G₀W₀@r²SCAN (with r²SCAN's spin-orbit coupling added) run on ZnBe3Te4 [P-43m] finished: smallest direct bandgap in single-shot GW (G₀W₀) with spin–orbit effects = 2.88 eV, computed direct QP gap minus fundamental QP gap (G_0W_0, SOC included) = 0.00 eV
G₀W₀@r²SCAN (with r²SCAN's spin-orbit coupling added) run on MgHg2CdS4 [I-42m] finished: smallest direct bandgap in single-shot GW (G₀W₀) with spin–orbit effects = 1.88 eV, computed direct QP gap minus fundamental QP gap (G_0W_0, SOC included) = 0.00 eV